First-principles data

SnCdCu2Se3S [Cm], Cd vacancy, in the growth that favours it most by r2SCAN with HSE06 band edges (remark: further charges may be stable) → formation energy (charge 0, Fermi level at VBM) 1.61 eV, formation energy (charge -2, Fermi level at VBM) 2.08 eV
C14H15BrINO2 [P-1] by r2SCAN+rVV10 → formation energy from the elements -0.15 eV per atom
U2MnC3 (uranium manganese carbide) [Immm] by DFT-r2SCAN → maximum ρλ over the transport axes 86.9 ×10⁻¹⁶ Ω m²
intermetallic Ta2V [I4/mmm] by DFT-r2SCAN → Debye temperature derived from elastic moduli 260.3 K
Si0.95H0.05 glass (2.243 g/cc) by r2SCAN+rVV10 (remark: a learned potential made the glass; this method failed its lab check; its conductivities tend to be low) → harmonic Allen-Feldman heat conductivity at 300 K 0.747 W/mK, thermal diffusivity a (T = 300 K) 0.450 mm²/s
ZnMgRbBO3Br2 [R3], on the lattice of KMgZnBO3Br2 by PBE0 → min. optical phonon freq. at Γ (imag. as negative) 31.38 cm⁻¹
MgSnBi2 [I-42d] by r2SCAN+rVV10 → Vzz(Mg) 0.18 ×10²¹ V/m², magnesium electric field gradient (EFG) asymmetry parameter 0.00, Mg quadrupolar coupling constant CQ (absolute value) 0.863 MHz, position of the highest-frequency peak in the magnesium NQR spectrum 0.259 MHz, Vzz(Sn) 1.02 ×10²¹ V/m², tin electric field gradient (EFG) asymmetry parameter 0.00
intermetallic Sc3Zr2TiCo6 [Cmmm], +2.4% biaxial strain in the (001) plane, other dimensions held by DFT-r2SCAN (remark: doubtful) → density of states within about 0.4 eV of the Fermi energy 0.431 states/eV per atom, spin polarisation in the vicinity of the Fermi level 44.81 %, maximum spin magnetic moment on a single atom 1.359 μB, elastic strain energy 15.71 meV per atom, direction-averaged in-plane stress σip (positive for tension) 6.411 GPa
YPd2Ge2 [P4/nmm] by DFT-r2SCAN → Y 4d partial density of states at the Fermi level per eV per Y atom 0.71, Pd 4d partial density of states at the Fermi level per eV per Pd atom 0.30, Ge 4s partial density of states at the Fermi level per eV per Ge atom 0.061, Ge 4p partial density of states at the Fermi level per eV per Ge atom 0.41
Pm3SmO6 (promethium samarium oxide) [R-3] by DFT-r2SCAN (remark: 4f levels left out) → formation energy relative to the convex hull 19 meV per atom, calculated density 6.77 g/cm³
La2RhZn3Ge4 [P-4m2] by DFT-r2SCAN → unscreened free-carrier plasma energy ħω_p 3.84 eV, smallest principal Drude plasma energy ħω_p 3.15 eV, lowest-energy plasmon 14.51 eV, LSPR quality factor −ε′/ε″ (λ = 633 nm) 0.24, solar energy absorption of an opaque layer 39 %, visible transmittance T_vis at a film thickness of 10 nm 22 %
intermetallic Hf2Co2Ir [P4/mbm] by DFT-r2SCAN → hafnium 5d occupation number per atom 3.1, DOS-weighted average of E − EF over occupied Hf 5d states -2.74 eV, cobalt 3d occupation number per atom 7.9, DOS-weighted average of E − EF over occupied Co 3d states -2.08 eV, iridium 5d occupation number per atom 8.0, DOS-weighted average of E − EF over occupied Ir 5d states -2.68 eV